Computed values

| crystal | symmetry | functional | depth of the polar well [meV per atom] |
|---|---|---|---|
| Ge3P7Se3 | P21 | r2SCAN+rVV10, an upper bound | 23.2 |